First-principles data

We ran GGA-PBEsol on MoPtNi2 in I4/mmm and found that its ωp ∥ c is 2.837 eV, its ρ0λ averaged over transport directions is 8.507 10⁻¹⁶ Ω m², its ab-plane ρ × λ is 6.437 10⁻¹⁶ Ω m², its ρ0λ along c is 23.86 10⁻¹⁶ Ω m², its energy per atom referenced to the I-4m2 structure is 55.48 meV atom⁻¹ and its νH is 0.327.
When RhB in P-6m2 is calculated with MS2 (remark: doubtful), the ωp ∥ c is 2.674 eV.
We ran GGA-PBEsol on Hf2CS in R-3m (remark: doubtful) and found that its ωp ∥ c is 1.734 eV, its ρ0λ averaged over transport directions is 20.76 10⁻¹⁶ Ω m² and its ρ0λ along c is 60.66 10⁻¹⁶ Ω m².
When TaNi in P4/mmm (using the TaPd cell parameters) is calculated with r2SCAN+rVV10, the ωp ∥ c is 5.473 eV, the ρ0λ averaged over transport directions is 7.454 10⁻¹⁶ Ω m², the ab-plane ρ × λ is 6.868 10⁻¹⁶ Ω m² and the ρ0λ along c is 8.986 10⁻¹⁶ Ω m².